Computed values

| compound | symmetry | theory | density [g/cm3] |
|---|---|---|---|
| Bi2Cu2InO4Te2 | I4/mmm | r2SCAN+rVV10 | 8.37 |